At the r2SCAN meta-GGA level, Ca3Ge4 (P63/m) shows a mean Bader atomic volume of calcium of 14.9 Å3 and a mean Bader atomic volume of germanium of 30.4 Å3.